Calculated properties

With SOGGA, we obtain for SrLu2Se4 in Fd-3m a cell volume (Z = 8) of 1680 Å³ and a volume per atom of 30.00 Å³. Calculations on CsRbMgH$_{4}$ in No. 63 with r2SCAN yield a conventional cell volume of 519.6 Å³ and a number of formula units Z of 4.